| crystal | symmetry | theory | result |
|---|---|---|---|
| UOCl | R-3m | r2SCAN+rVV10 | sizes of spin moments (with spin-orbit coupling, U) 2.01 μB; net spin moment (with spin-orbit coupling) 0.00 μB per formula unit |
| RbLiCoI<sub>4</sub> | P2<sub>1</sub>/m | r2SCAN+U+rVV10 | sizes of spin moments (with spin-orbit coupling, Co) 2.57 μB |